Calculated properties

[DFT (PBEsol)] FeZnPBr [Pm]: net moment = 0.00 μB/formula unit
[r2SCAN+U] MoLiRbO₄ [P3]: net moment = 0.00 μB/formula unit
[r2SCANh] Sn₈Be₈SbAs₁₂P₃ [C2]: net moment = 0.00 μB/formula unit
[r2SCAN+rVV10] Bi₃Rb₂ [Immm]: net moment = 0.00 μB/formula unit
[N12] Co5Si [Amm2] (remark: another spin order may be lower): net moment = 5.73 μB/formula unit
[DFT (r2SCAN)] PtMoVTi [F4̄3m]: net moment = 1.0 μB/formula unit
[r2SCAN+rVV10] Ge₄Si [I4₁/a]: net moment = 0.00 μB/formula unit
[DFT (r2SCAN)] Co4Ni5Al [Cmmm]: net moment = 9.93 μB/formula unit
[DFT (PBEsol)] CrCo3 [Pm-3m] (remark: doubtful): net moment = 0.49 μB/formula unit
[BLYP] Al₃Ni₂CoRu₂ [R3m] (remark: another spin order may be lower): net moment = 2.51 μB/formula unit
[DFT (r2SCAN)] Os₅NiNb₂ [Cmcm]: net moment = 0.00 μB/formula unit
[DFT (LDA)] ReSnO₅ [Amm2]: net moment = 0.01 μB/formula unit
[DFT (PBE)] Al₂CaS₄ [I4̄]: net moment = 0.00 μB/formula unit
[DFT (r2SCAN)] CrFe3Pd12 [P4/mmm]: net moment = 9.91 μB/formula unit
[DFT (r2SCAN)] MgLa₂ [P6̄2m]: net moment = 0.00 μB/formula unit
[r2SCAN+D4] ClO₂BF₄ [Cc]: net moment = 0.00 μB/formula unit
[DFT (r2SCAN)] TiGa₂BaO₆ [P1]: net moment = 0.00 μB/formula unit
[DFT (r2SCAN)] CaNiGe2 [Cmcm]: net moment = 0.00 μB/formula unit
[DFT (r2SCAN)] Al₃GaNi₂Sc₃ [P6̄]: net moment = 0.00 μB/formula unit
[DFT (r2SCAN)] HfBa₂PoO₆ [R3̄]: net moment = 0.00 μB/formula unit
[DFT (r2SCAN)] Ni₉CeSi₄ [I4/mcm]: net moment = 0.00 μB/formula unit
[r2SCAN+rVV10] Be₂BaP₂ [P3̄m1]: net moment = 0.00 μB/formula unit
[r2SCAN+U] MgVSi2O6 [C2/c]: net moment = 0.00 μB/formula unit
[DFT (r2SCAN)] AgInSiSe4 [I-4]: net moment = 0.00 μB/formula unit